DFT results

Calculations on trigonal Pt3CuAl2 (space group P3m1) with PET-MAD-S 1.6 (machine-learned potential) yield a cell volume V (Z = 1) of 88.21 Å³. Calculations on tetragonal Cs2TeCl4Br2 (space group I4/mmm) with DFT (r2SCAN) yield a cell volume V (Z = 2) of 621.5 Å³.